First-principles data

According to DFT-r2SCAN, Zr4BN2 in Cmcm has a states at the Fermi level of 0.31 per eV per atom.
According to DFT-r2SCAN, Pd2PtBi4 in R-3m has a states at the Fermi level of 0.51 per eV per atom.